DFT results

Ru2TiCrSrBa2KO12 [#67] by r2SCAN+U -> total magnetic moment 3.0 μB/formula unit
Nb6RhGe (niobium rhodium germanide) [#200] by DFT-PBE -> total magnetic moment 0.00 μB/formula unit
half-Heusler SnPtMn [#216] by DFT-PBE -> total magnetic moment 3.66 μB/formula unit
ZnWO4 (zinc tungstate) [#12] by DFT-r2SCAN -> magnetic moment 0.00 μB/formula unit
Ta-Fe-Al compound TaFe4Al8 [#139] by DFT-r2SCAN -> magnetic moment per formula unit 6.8 μB
Hg2Te2SO8 [#15] by DFT-HSE06 -> total magnetic moment 0.00 μB per formula unit
Ca16Si3Sb2Te7 [#1] by r2SCAN+rVV10 -> net magnetic moment 0.00 μB/formula unit
LiCuIn2Te4 [I-4] by HSE06+D3 -> magnetic moment 0.00 μB/formula unit
Pb2ErNbO6 (lead erbium niobium oxide) [#225] by DFT-PBEsol (remark: another spin order may be lower) -> total magnetic moment per formula unit 3.0 μB
Ti4Fe8Sn3Sb (titanium iron tin antimonide) [#221] by DFT-r2SCAN -> net moment 0.00 μB/formula unit
Y-Rh-Au-Hg compound Y2Rh3AuHg2 [#6] by r2SCAN+rVV10 -> magnetic moment 0.00 μB per formula unit
Mo3Te3I [R-3] by DFT-r2SCAN -> total magnetic moment per formula unit 0.00 μB